{"compound": "WTiS2Se2", "space_group": "R3m", "system": "lattice parameters set to WSnS2Se2 values", "method": "DFT (LDA)", "density of states within about 0.2 eV of the Fermi level [states/eV per atom]": 0.369}
{"compound": "radium calcium germanide RaCaGe", "space_group": "P4/nmm", "method": "r2SCAN with spin–orbit coupling", "valence spin splitting [meV]": 0.00, "valence spin splitting coefficient α [eV Å]": 0.00, "conduction spin splitting [meV]": 0.00, "conduction spin splitting coefficient α [eV Å]": 0.00}
{"compound": "α-LiFeO2-type lithium indate", "system": "holes", "method": "HSE06 with spin–orbit coupling", "Seebeck coefficient at 900 K (doping 1e+18 per cm³) [μV/K]": 810, "Seebeck coefficient at 900 K (doping 1e+19 per cm³) [μV/K]": 612, "Seebeck coefficient at 900 K (doping 1e+20 per cm³) [μV/K]": 415, "Seebeck coefficient at 900 K (doping 1e+21 per cm³) [μV/K]": 228}
{"compound": "In7As5Sb2", "space_group": "I-4m2", "method": "PET-OMat-S (machine-learned potential)", "elastic constant C44 [GPa]": 29.77, "Poisson's ratio (Hill average)": 0.285, "Vickers hardness (empirical estimate) [GPa]": 3.338, "longitudinal speed of sound in a polycrystal [km/s]": 3.707, "transverse speed of sound in a polycrystal [km/s]": 2.034, "elastic Debye temperature [K]": 213.6}